Computed values

With GGA-PBEsol, we obtain for HfZrO4 (P-4m2) a volume of the conventional unit cell (6 atoms) of 66.12 Å³.

Calculations on SrAlPt₂Sn (#119) with SCAN yield a cell volume of 209.6 Å³ and a number of formula units Z of 2.

With r²SCAN, we obtain for CsC₂N₃ (#57) a volume of the unit cell (24 atoms) of 499.2 Å³.

Calculations on Sn3HfO8 (Cmmm) with r²SCAN yield a unit-cell volume (24 atoms) of 293.5 Å³.

With PET-OMat-S (machine-learned potential), we obtain for YZr₃ (#194) a volume of the unit cell of 201.1 Å³, a number of formula units Z of 2 and a volume per atom of 25.14 Å³.

With r²SCAN, we obtain for LiNdMg₂ (#225) a unit-cell volume of 405.6 Å³ and a number of formula units Z of 4.

Calculations on KBiO₂ (#15) with HSEsol yield a unit cell volume of 297.4 Å³, a number of atoms in the cell of 16 and a volume per atom of 18.59 Å³.

With r²SCAN, we obtain for NaMn₂AsS (#107) a volume of the conventional unit cell (Z = 2) of 214.9 Å³ and a volume per atom of 21.49 Å³.

With r²SCAN, we obtain for SrMg2Bi2 (P-3m1) a volume of the unit cell of 160.0 Å³ and a number of atoms in the cell of 5.

Calculations on Ti₃SiCN₃ (#99) with GFN1-xTB (tight binding) yield a conventional cell volume of 68.52 Å³ and a number of atoms in the cell of 8.

With LDA, we obtain for Fr₂K₂OBrCl (#107) a cell volume of 448.7 Å³ and a number of atoms in the cell of 14.

With HSE, we obtain for Sr₂PdAuN (#123) a cell volume of 112.9 Å³ and a number of formula units Z of 1.

Calculations on Fe₁₀ZnAl₅ (#97) with r²SCAN yield a unit cell volume (32 atoms) of 405.4 Å³.

Calculations on CeInSn₂Br₈ (#10) with r²SCAN+U yield a unit-cell volume of 449.6 Å³, a number of formula units Z of 1 and a volume per atom of 37.47 Å³.

Calculations on LaYSi₄ (#119) with r²SCAN yield a unit cell volume (12 atoms) of 246.8 Å³.

With r²SCAN+U+rVV10, we obtain for CuP₂O₆ (#15) a unit cell volume of 838.1 Å³ and a number of atoms in the cell of 72.

Calculations on PbAu2F8 (P422) with HSE yield a volume of the unit cell (11 atoms) of 286.0 Å³ and a volume per atom of 26.00 Å³.

Calculations on TiW₂CrN₄ (#156) with CHGNet 0.3.0 (machine-learned potential) yield a unit cell volume (16 atoms) of 155.2 Å³.

Calculations on C₁₅H₁₄F₃N₃O₃ (#2) with r²SCAN+rVV10 yield a unit cell volume (76 atoms) of 728.8 Å³ and a volume per atom of 9.590 Å³.

Calculations on Ag2TeF6 (R-3) with HSE06+D3(BJ) yield a cell volume (hexagonal axes, 27 atoms) of 423.0 Å³ and a volume per atom of 15.67 Å³.

Calculations on MgGe₂I₆ (#12) with LDA yield a volume of the unit cell of 594.1 Å³ and a number of formula units Z of 2.

Calculations on SnS₂ (#227) with MACE-MPA-0 (machine-learned potential) yield a unit-cell volume (Z = 16) of 1145 Å³ and a volume per atom of 23.84 Å³.

With PET-OMat-S+D3(BJ) (machine-learned potential), we obtain for CuAu-ordered InGaP₂ a cell volume of 91.10 Å³ and a number of atoms in the cell of 4.

Calculations on BaFeTeO₆ (#5) with r²SCAN+U yield a unit-cell volume of 268.9 Å³ and a number of formula units Z of 2.

Calculations on Mg4SnSiO8 (P3m1) with GGA-PBEsol yield a unit cell volume of 158.3 Å³, a number of formula units Z of 1 and a volume per atom of 11.31 Å³.

Calculations on NbSi₃C₄ (#156) with PET-OMAD-S (machine-learned potential) yield a unit cell volume (Z = 2) of 180.1 Å³.

Calculations on Hf3TiO2 (C2/m) with HSE yield a unit cell volume of 347.7 Å³ and a number of formula units Z of 4.

With SevenNet-0 (machine-learned potential), we obtain for Mg₂Sb₃As (#5) a unit cell volume of 353.9 Å³ and a number of formula units Z of 2.

Calculations on SrAuAs (#187) with optB88-vdW yield a volume of the unit cell of 230.1 Å³, a number of atoms in the cell of 9 and a volume per atom of 25.57 Å³.

Calculations on CuRuTa2S4 (P-1) with r²SCAN yield a unit cell volume of 291.2 Å³ and a number of atoms in the cell of 16.

Calculations on Ca2YO3 (P-3m1) with r²SCAN+D3(BJ)-ATM yield a cell volume V (6 atoms) of 81.58 Å³ and a volume per atom of 13.60 Å³.

Calculations on Ti₆SnN₃ (#36) with r²SCAN yield a volume of the unit cell (Z = 4) of 521.6 Å³.